Computed values

PdPbF<sub>5</sub> [C2/c]; r2SCAN meta-GGA; average Bader volume of Pb: 21.1 Å3; average Bader volume of Pd: 12.5 Å3; average Bader volume of F: 13.7 Å3
Ni<sub>9</sub>Ti<sub>2</sub>Y [P4/mmm]; r2SCAN meta-GGA; average Bader volume of Y: 12.5 Å3; average Bader volume of Ti: 8.9 Å3; average Bader volume of Ni: 12.9 Å3
Ca3Cu4Si4 [Immm]; r2SCAN meta-GGA; average Bader volume of Ca: 12.7 Å3; average Bader volume of Cu: 15.7 Å3; average Bader volume of Si: 22.1 Å3
PaCa<sub>5</sub>N<sub>5</sub> [C2/m]; r2SCAN meta-GGA; average Bader volume of Ca: 14.1 Å3; average Bader volume of Pa: 17.2 Å3; average Bader volume of N: 19.3 Å3
Mn<sub>2</sub>Y<sub>2</sub>Ge<sub>2</sub>C [C2/m]; r2SCAN meta-GGA; average Bader volume of Y: 15.2 Å3; average Bader volume of Mn: 13.3 Å3; average Bader volume of Ge: 24.1 Å3; average Bader volume of C: 15.5 Å3
BiSbO<sub>4</sub> [P2<sub>1</sub>/c]; r2SCAN meta-GGA; average Bader volume of Bi: 17.7 Å3; average Bader volume of Sb: 9.3 Å3; average Bader volume of O: 13.9 Å3
K3Tl2AgCl6 [C2/m]; r2SCAN+rVV10; average Bader volume of K: 21.0 Å3; average Bader volume of Tl: 31.6 Å3; average Bader volume of Ag: 21.6 Å3; average Bader volume of Cl: 33.6 Å3
K<sub>3</sub>ClF<sub>2</sub> [Immm]; r2SCAN+rVV10; average Bader volume of K: 20.4 Å3; average Bader volume of Cl: 38.4 Å3; average Bader volume of F: 19.1 Å3